According to r2SCAN+U+rVV10, NiCo3O8 (R-3m) has a heat capacity at constant volume (50 K) of 14 J/(mol K), a heat capacity at constant volume (100 K) of 47 J/(mol K), a heat capacity at constant volume (200 K) of 134 J/(mol K), a heat capacity at constant volume (298 K) of 198 J/(mol K), a heat capacity at constant volume (600 K) of 268 J/(mol K) and a heat capacity at constant volume (1000 K) of 287 J/(mol K).
According to PBEsol+DMFT, Al1 Co1 Mn2 Sc2 (C2/m) has a Sommerfeld coefficient γ of 47.550 mJ/(mol K²).
According to DFT-r2SCAN, Au4 Ca1 Mg2 Y1 (R-3m) has a distance to the convex hull of 34 meV/atom, an atomization energy per atom of 3.66 eV/atom, a Fermi-level density of states of 0.53 per eV per atom, a bare linear specific-heat coefficient γ_b of 10.08 mJ/(mol K²), a density ρ of 9.72 g cm⁻³ and a ΔE_f with SOC of -0.755 eV/atom.
According to DFT-r2SCAN, B4 Fe2 Ta1 (Immm) has a distance to the convex hull of 34 meV/atom, an atomization energy per atom of 6.45 eV/atom, a Fermi-level density of states of 0.31 per eV per atom, a bare linear specific-heat coefficient γ_b of 5.04 mJ/(mol K²), a density ρ of 9.23 g cm⁻³ and a ΔE_f with SOC of -0.442 eV/atom.
According to DFT-PBEsol, GaAlSb2 (P3m1) has an entropy at 298.15 K of 145.16 J/(mol K).
At the DFT-r2SCAN level, Al1 Ga1 Pt4 Y2 (P-3m1) shows a distance to the convex hull of 30 meV/atom, an atomization energy per atom of 5.87 eV/atom, a Fermi-level density of states of 0.48 per eV per atom, a bare linear specific-heat coefficient γ_b of 9.04 mJ/(mol K²), a density ρ of 11.75 g cm⁻³ and a ΔE_f with SOC of -1.169 eV/atom.
According to r2SCAN+rVV10, GeTe (R-3m) has a distance to the convex hull of 0.0 meV/atom, an atomization energy per atom of 3.35 eV/atom, a Fermi-level density of states of 0.06 per eV per atom, a bare linear specific-heat coefficient γ_b of 0.26 mJ/(mol K²), a density ρ of 5.84 g cm⁻³ and a ΔE_f with SOC of -0.064 eV/atom. In the lab, GeTe (R3m) shows a cohesive energy of 589 kJ/mol (heats of formation), a Sommerfeld coefficient of 1.32 mJ/(mol K²) (low-temperature calorimetry) and a formation enthalpy of -7.8 kcal/mol, or -0.169 eV/atom (298 K). In the lab, GeTe (rhombohedral, low-temperature, R3m) shows a density of 6.2 g/cm³ (experimental density).
According to DFT-r2SCAN, Ag1 Ge1 P3 Si1 (Cm) has a lattice vibrational entropy at 50 K of 18.0 J/(mol K), a lattice vibrational entropy at 100 K of 51.6 J/(mol K), a lattice vibrational entropy at 200 K of 113.4 J/(mol K), a lattice vibrational entropy at 298 K of 161.4 J/(mol K), a lattice vibrational entropy at 600 K of 258.0 J/(mol K) and a lattice vibrational entropy at 1000 K of 332.4 J/(mol K).